First-principles data

Task: estimate the PBEsol result for Ag₄SiGeSe₆ (space group Cm, No. 8).
Answer: volume 24.5 Å³ per atom

Q: What does r2SCAN give for BiSbO₃ (space group Pna2₁, No. 33) (under uniaxial strain of +3% in the [100] direction, other dimensions fixed)?
A: The lowest optical phonon at the zone centre (negative if imaginary) is 33.31 cm⁻¹, the mean electronic relative permittivity is 4.849 and the long-wavelength refractive index (mean over directions) is 2.202.

Task: estimate the HSE06+D3(BJ) result for Si₂Sb₂TeSe₅ (space group P1, No. 1) (remark: doubtful: it includes the strain energy of another functional's geometry).
Answer: energy of mixing from SiSbTe3 and SiSbSe3 in the R-3 structure 3.329 meV/atom

Q: What does r2SCAN give for Al₂Ta (space group Fddd, No. 70)?
A: The density of states within about 0.2 eV of the Fermi level is 0.893 states/eV per atom and the energy relative to the P6422 structure is -25.75 meV/atom.

Q: What does r2SCAN give for Zn3MnSe4 (space group I-42m) (at 600 K)?
A: The lattice thermal conductivity within one 100 nm grain (a) is 3.3 W/(m K), the lattice thermal conductivity within one 100 nm grain (b) is 3.3 W/(m K) and the lattice thermal conductivity within one 100 nm grain (c) is 3.2 W/(m K).

Q: What does r²SCAN+rVV10 with HSE06 band edges give for Fe on the Ge site in SnGeS₃ (space group P2₁/c, No. 14) (in the growth limit that most favours this defect) (remark: further charges may be stable)?
A: The formation energy with Fermi level at valence band top (charge -1) is 1.36 eV and the formation energy with Fermi level at valence band top (charge -2) is 2.49 eV.

Task: estimate the r2SCAN result for Sc₆Ge₂AsSe₃ (space group C2/m, No. 12).
Answer: nearest neighbours (Sc–Ge) 2.67 Å, nearest neighbours (Sc–As) 2.70 Å and nearest neighbours (Sc–Se) 2.80 Å

Q: What does HSE06+D3(BJ) give for a sheet of BiSbSe3 (space group Pmn21) (1 layer) (remark: doubtful)?
A: The surface electron affinity is 4.23 eV.